Calculated properties

With r2SCAN+rVV10, we obtain for CuTaHf (P4/mmm) an electronic DOS in a window of about ±0.2 eV centered on the Fermi energy of 0.889 states/eV per atom. Calculations on Pt2MgSi (I4/mmm) with AM05+SOC yield an electronic DOS in a window of about ±0.2 eV centered on the Fermi energy of 0.693 states/eV per atom and a mean magnitude of the group velocity on the Fermi surface of 3.938 10⁵ m/s.